First-principles data

| Crystal | Symmetry | Theory | Result |
|---|---|---|---|
| Ag2HgAuCl6 | P1 | r2SCAN+rVV10 | energy above the hull (EAH) 59 meV per atom; cohesive energy per atom 2.48 eV per atom; crystallographic density D$_x$ 5.58 g/cm^3; heat of formation with spin-orbit effects included -0.598 eV per atom |
| Rb2PbCoF6 | C2/m | r2SCAN+U | energy above the hull (EAH) 25 meV per atom; crystallographic density D$_x$ 5.26 g/cm^3; heat of formation with spin-orbit effects included -2.640 eV per atom |
| Cd(PF$_6$)Cl | No. 1 | r2SCAN+rVV10 | energy above the hull (EAH) 24 meV per atom; cohesive energy per atom 3.80 eV per atom; crystallographic density D$_x$ 3.85 g/cm^3 |
| KNaTe | No. 62 | r2SCAN+rVV10 | energy above the hull (EAH) 0.0 meV per atom; cohesive energy per atom 2.73 eV per atom; crystallographic density D$_x$ 3.16 g/cm^3; heat of formation with spin-orbit effects included -1.201 eV per atom |